Computed values

r²SCAN run on La2MgIn8 (P4/mmm) finished: density = 6.83 g cm⁻³, energy above the lowest-energy combination of other phases = 25 meV atom⁻¹, atomisation energy per atom = 3.05 eV per atom, electronic DOS g(E_F) = 0.42 per eV per atom
r²SCAN run on PuCa2LiS4 (P2/m, no. 10) finished: magnetic polarization J = 0.32 T
r²SCAN run on NaCm3SiS7 (P63, no. 173) finished: total magnetic moment = 0.00 μB per formula unit
r²SCAN+rVV10 run on SnAu2BaSeS3 (P1, no. 1) finished: elastic tensor component C24 = 8.0 GPa, elastic tensor component C25 = 0.4 GPa, elastic tensor component C26 = -4.1 GPa, elastic tensor component C34 = 4.6 GPa, elastic tensor component C35 = -5.4 GPa, elastic tensor component C36 = 2.1 GPa
r²SCAN run on HfAuZn2 (F-43m) finished: ΔH_f = -0.30 eV per atom
r²SCAN run on Ag2Pd (C2/m, no. 12) finished: average interband dielectric loss factor ε″ over the 800–2500 nm band = 15
r²SCAN run on IrNaCs2F6 (Fm-3m, no. 225), Ir-193 Mossbauer data finished: Ir isomer shift δ (vs. Ir metal) = -3.11 mm/s, electric quadrupole splitting at the iridium nucleus = 0.00 mm/s
RPBE run on δ′-LiAl3 (Pm-3m), (111) surface finished: E_ads(O) from RPBE = -1.55 eV
r²SCAN with HSE06 band edges run on BaSiO3 (R-3m), P on Si's site, site 3b at 0 0 0.5, in the growth that favours it most finished: formation energy with the Fermi level at midgap = 1.22 eV
r²SCAN run on Ra2Pt3O8 (C2/m) finished: E_g (r2SCAN, no SOC) = 1.04 eV
r²SCAN run on CsRbBr2 (R-3m, no. 166) finished: ε_s = 5.0
LDA run on Fe5Si (P-3m1, no. 164), biaxially strained by +1% in the (0001) plane finished: DOS within ~0.2 eV of E_F = 1.000 states/eV per atom, spin polarization ratio near the Fermi energy = 6.08 %, largest on-site spin moment = 2.284 μ_B